Computed values

Compound & Symmetry & Theory & Remark & Calculated least direct gap [eV] \\
\hline
Dy$_{2}$MgO$_{2}$Cl$_{4}$ & No. 115 & DFT-HSE06 & 4f levels left out & 5.91 \\